| Crystal | Space group | Case | Method | Remark | Result |
|---|---|---|---|---|---|
| tetragonal V₂W | I4/mmm | neutral tungsten vacancy (Vac_W), calculated in a cell of 27 atoms | HSE06 | - | density of states N(E) averaged over approximately EF ± 0.4 eV 1.018 states/eV per atom |
| orthorhombic BaTeS₃ | Pnma | tellurium vacancy (V_Te), growth conditions most conducive to defect formation | r2SCAN+rVV10 with HSE06 band edges | - | defect formation energy at the valence band maximum (q = +2) -0.41 eV; defect formation energy at the valence band maximum (q = +1) -0.02 eV; defect formation energy at the valence band maximum (q = 0) 0.76 eV; defect formation energy at the valence band maximum (q = -1) 3.26 eV; defect formation energy at the valence band maximum (q = -2) 4.60 eV; defect formation energy at the valence band maximum (q = -3) 7.13 eV |
| CrRh3Ir2 | P21/m | - | r2SCAN | - | Vzz(Cr) 1.15 ×10²¹ V/m²; asymmetry parameter of the electric field gradient at Cr 0.28; Cr quadrupolar coupling constant CQ (absolute value) 4.18 MHz; highest ν_NQR(Cr) 2.12 MHz |
| tetragonal BaSr₂SiO₅ (100) | I4/mcm | - | r2SCAN | - | γ_surf 1.03 J m⁻² |
| amorphous Zr65Co35 | - | - | r2SCAN | a learned potential made the glass; this method failed its lab check | κ_lat at T = 300 K 0.63 W m⁻¹ K⁻¹ |
| VCoP | Pnma | - | r2SCAN | - | bare plasma frequency ωpl 0.38 eV; vF,rms 1.10 ×10⁵ m/s; ρ·λ 416 ×10⁻¹⁶ Ω m²; minimum plasma frequency 0.26 eV; maximum Drude plasma frequency 0.50 eV; ρ × λ (best axis) 258 ×10⁻¹⁶ Ω m² |
| rhombohedral SrCa₃Pt₆Cu₂ | R3m | - | PBEsol | - | average volume per atom 18.0 Å³ per atom |
| Sr2RuH6 | Fm-3m | - | G0W0+BSE | - | index of refraction n at a wavelength of 589 nm accounting for electron-hole attraction 2.080 |
| orthorhombic Sc₂Rh₅Sn | Pbam | - | r2SCAN | - | scandium 3d density of states at the Fermi energy per eV per scandium atom 0.25; rhodium 4d density of states at the Fermi energy per eV per rhodium atom 0.82; tin 5s density of states at the Fermi energy per eV per tin atom 0.023; tin 5p density of states at the Fermi energy per eV per tin atom 0.35 |
| spinel mercury thioindate | - | - | HSE06 | - | formation energy from the elements -0.59 eV atom⁻¹ |
| crystalline V–a-HfSiO₄ interface, with 7 O/nm² at the interface | - | - | r2SCAN with HSE06 band edges | a learned potential made the glass; doubtful | Schottky barrier Φp 4.296 eV |
| orthorhombic ScZrNi₂Al₄ | Amm2 | - | r2SCAN | - | resistivity ρa at T = 300 K 63 μΩ-cm; ρ (I ∥ b) at 300 K 12 μΩ-cm; resistivity parallel to c at 300 K 16 μΩ-cm |
| rhombohedral YCuAu₄Ga₂ | R3̄m | - | r2SCAN | - | width of the photon-energy range with hyperbolic dispersion 0.00 eV; interband ε2 averaged over 800–2500 nm 46 |
| C10H24ClGaN2O2 | P-1 | - | r2SCAN+rVV10 | - | E_hull 130 meV/atom; atomization energy per atom 4.14 eV atom⁻¹; theoretical density 1.52 g/cc |
| Na2TiGeO5 | P4/nmm | - | AMSET without the carriers' screening of phonons (r2SCAN's bands fitted to HSE06's, with spin-orbit coupling) | - | Fröhlich scattering fraction for holes in the impurity-free crystal at 900 K 98 %; ratio of the maximum p-type power factor along the best axis to the worst-axis power factor at the same carrier concentration (AMSET, 900 K) 31.0; peak thermoelectric power factor (PF) for holes along the most favorable axis calculated with AMSET at 900 K 1.8 μW/(cm K²); AMSET electrical conductivity at 900 K for a hole concentration of 10¹⁹ cm⁻³ 0.00 S/cm; hole mobility at p = 10¹⁹ cm⁻³ and 900 K (AMSET) 0.0 cm²/(V s) |
| MoTe₂/W₀.₇₅Mo₀.₂₅Te₂ heterobilayer | - | - | r2SCAN+rVV10 with HSE06 band edges | this method failed a lab check: barrier for holes | valence-band offset (W0.75Mo0.25Te2 minus MoTe2) 0.270 eV |